DFT results

Crystal; Symmetry; Functional; M_tot (excl. Tm 4f) [μB per formula unit]; μ0M excluding Tm 4f moments [T]; Percentage spin polarisation at EF without the 4f moments of Tm
Tm₂YbS₄; Pnma; r²SCAN; 0.06; 0.004; -81